Simulation summary

At the r2SCAN+rVV10 level, Sr4Sb2Te (I-42d, no. 122) shows a total magnetic moment of 0.00 μB/formula unit.